r2SCAN+rVV10 predicts that amorphous Si67Zn27Sr6 oxide (remark: a learned potential made the glass) has a density of 3.074 g/cm3, an elastic modulus of 65.561 GPa, a cation coordination number (mean) of 4.188, an average bond length d<sub>avg</sub> of 1.809 Å and a formation energy of -2.704 eV atom⁻¹.

r2SCAN predicts that rhombohedral beta-CuSCN has a low-frequency dielectric constant of 5.3.

r2SCAN gives CuAu<sub>6</sub> (No. 166) a Cu-site V<sub>zz</sub> of -0.15 ×10²¹ V/m², an EFG asymmetry parameter η at the Cu site of 0.00, an absolute value of the nuclear quadrupole coupling constant of copper of 0.800 MHz and a highest nuclear quadrupole resonance frequency of copper of 0.400 MHz.

r2SCAN predicts that ErCu3O2(SeO3)2Cl francisite has a net magnetic moment excluding 4f moments of 3 μB per formula unit and a magnetisation excluding the 4f contribution of 0.17 T.

r2SCAN predicts that Be2GeSiN4 (I-4) has an electron–LO-phonon coupling constant α<sub>e</sub> of 0.707, a polaron binding energy E<sub>pol</sub> (electron) of 82 meV, an effective mass of the electron polaron of 0.45 m_0, a hole Fröhlich parameter α<sub>h</sub> of 1.27 and a binding energy of the hole polaron of 150 meV.

r2SCAN+D3(BJ) predicts that wurtzite BeSe (P63mc) has a density of 4.303 g/cm3, an average nearest-neighbor distance of 2.223 Å, a lattice parameter a of 3.622 Å, a lattice constant c of 5.977 Å and a closest interatomic contact involving beryllium of 2.223 Å. Experimentally, BeSe (sphalerite, F-43m) has a density of 4.315 g/cm³.

PET-OMAD-S (machine-learned potential) gives Hf<sub>3</sub>NiP (No. 63) a modulus of rigidity (Hill average) of 55.68 GPa, a Young's modulus (Voigt–Reuss–Hill average) of 147.1 GPa, a Poisson's ratio (Voigt–Reuss–Hill average) of 0.321, an aggregate compressional wave velocity V<sub>P</sub> of 4.292 km/s, an isotropic aggregate V<sub>S</sub> of 2.206 km/s and a Debye temperature Θ<sub>D</sub> from the average sound velocity of 279.9 K.

r2SCAN with HSE06 band edges predicts that tellurium on the magnesium site in Sr<sub>2</sub>MgTeO<sub>6</sub> (No. 12) (remark: further charges may be stable) has a (4+/2+) thermodynamic transition level above the valence band edge of 1.86 eV and a (4+/2+) thermodynamic transition level below the conduction band edge of 2.73 eV.

HSE06 predicts that N on O's site in Ca2VO4Cl (Pbcm) (site 8e at 0.46 0.23 0.62) (remark: further charges may be stable) has a (3+/2+) thermodynamic transition level above the valence band edge of 0.57 eV, a (3+/2+) thermodynamic transition level below the conduction band edge of 4.36 eV, a (2+/+) thermodynamic transition level above the valence band edge of 0.86 eV, a (2+/+) thermodynamic transition level below the conduction band edge of 4.07 eV, a (+/-) thermodynamic transition level above the valence band edge of 1.89 eV and a (+/-) thermodynamic transition level below the conduction band edge of 3.04 eV.

r2SCAN+rVV10 gives CsNaTe (No. 129) (at a temperature of 300 K) a phonon frequency at which cumulative κ<sub>lat</sub> reaches 50% of the total of 30 1/cm and a phonon frequency at which cumulative κ<sub>lat</sub> reaches 90% of the total of 73 1/cm.

r2SCAN gives Zr<sub>2</sub>Ni<sub>6</sub>Zn (No. 164) a Zr 4d projected DOS at the Fermi level (states/eV per Zr atom) of 0.68, a Ni 3d projected DOS at the Fermi level (states/eV per Ni atom) of 0.43 and a Zn 3d projected DOS at the Fermi level (states/eV per Zn atom) of 0.023.

HSE06+SOC gives holes in CaMgGe (No. 189) a Seebeck coefficient at 600 K and a carrier concentration of 1e+18 cm⁻³ of 94 uV/K, a Seebeck coefficient at 600 K and a carrier concentration of 1e+19 cm⁻³ of 280 uV/K, a Seebeck coefficient at 600 K and a carrier concentration of 1e+20 cm⁻³ of 142 uV/K and a Seebeck coefficient at 600 K and a carrier concentration of 1e+21 cm⁻³ of 65 uV/K.

r2SCAN gives Ru<sub>5</sub>PdAl<sub>6</sub> (No. 71) a Drude plasma frequency of 4.96 eV, an rms electron group velocity at E<sub>F</sub> of 4.42 ×10⁵ m/s, a λ × ρ<sub>0</sub> of 10.6 ×10⁻¹⁶ Ω m², a min. plasma freq. of 4.32 eV, a largest principal value of ω<sub>p</sub> of 5.39 eV and a product of resistivity and electron mean free path along the most favourable axis of 9.62 ×10⁻¹⁶ Ω m².

BEEF-vdW predicts that MgAl2Se4 (Ima2) (C2 order) has a conduction-band effective mass of 0.21 m_0.

r2SCAN gives LaCuAl<sub>4</sub>Ge<sub>2</sub> (No. 166) a theoretical bandgap energy of 0.00 eV.

r2SCAN gives Nb3ZnC (Cmcm) a formation enthalpy of -0.40 eV atom⁻¹.

optB88-vdW gives HfSe<sub>3</sub> (No. 11) ([010] axis strained uniaxially by +1.5%) a cell volume per atom of 24.6 Å^3/atom.

r2SCAN gives Sr<sub>2</sub>ZrGeO<sub>6</sub> (No. 225) a C<sub>11</sub> of 334 GPa, a C<sub>12</sub> of 109 GPa and a C<sub>44</sub> of 106 GPa.

r2SCAN gives MnRh<sub>5</sub>Zn<sub>6</sub> (No. 71) an average Bader charge of Mn of 0.75 e, an average Bader charge of Rh of -0.58 e and an average Bader charge of Zn of 0.36 e.

r2SCAN+rVV10 gives PbTiO<sub>4</sub> (No. 18) a density of 7.49 g/cm3 and an atomisation energy per atom of 5.39 eV atom⁻¹.

r2SCAN gives FeNi<sub>7</sub> (No. 225) a K<sub>0</sub> of 215 GPa.

r2SCAN+rVV10 gives Rb2BaInSb2 (Pmc21) a Ba 5d projected DOS at the Fermi level (states/eV per Ba atom) of 0.16, an In 5s projected DOS at the Fermi level (states/eV per In atom) of 0.23, an In 5p projected DOS at the Fermi level (states/eV per In atom) of 0.25, a Sb 5s projected DOS at the Fermi level (states/eV per Sb atom) of 0.023 and a Sb 5p projected DOS at the Fermi level (states/eV per Sb atom) of 0.32.

r2SCAN predicts that a-Ni<sub>0.55</sub>N<sub>0.2</sub>Al<sub>0.14</sub>B<sub>0.11</sub> (remark: a learned potential made the glass) has a c<sub>v</sub> (harmonic, 100 K) of 0.247 J g⁻¹ K⁻¹, a c<sub>v</sub> (harmonic, 150 K) of 0.351 J g⁻¹ K⁻¹, a c<sub>v</sub> (harmonic, 200 K) of 0.421 J g⁻¹ K⁻¹, a c<sub>v</sub> (harmonic, 250 K) of 0.468 J g⁻¹ K⁻¹, a c<sub>v</sub> (harmonic, 300 K) of 0.502 J g⁻¹ K⁻¹ and a c<sub>v</sub> (harmonic, 400 K) of 0.543 J g⁻¹ K⁻¹.

r2SCAN shifted to the HSE06 gap predicts that Ba<sub>3</sub>In<sub>2</sub>O<sub>5</sub>Se (No. 123) has a static refractive index n(0) of 2.14, an electronic part of the relative permittivity (ε<sub>el</sub>) of 4.58, a refractive index at 589 nm of 2.25, a Δn(λ → ∞) of 0.046, a birefringence at 589 nm of 0.155 and an E<sub>onset</sub> (direct absorption, α = 1/μm) of 2.34 eV.